Computed values

DFT-HSE06 predicts that rock-salt manganous oxide has a unit cell volume (8 atoms) of 86.80 Å³ and a volume per atom of 10.85 Å³.